DFT results

According to r2SCAN, YSi2 (Cmmm) has a median-to-maximum ratio of the plasma frequencies along the three principal axes of 0.91, a solar absorptivity of a planar surface of 39 %, a luminous transmittance in daylight (10 nm film) of 19 %, a negative of the ratio of the real to the imaginary part of the permittivity at 633 nm of 0.13, a spectral reflectance at 633 nm of 62 % and a reflectance difference between polarizations at 633 nm of 3 points.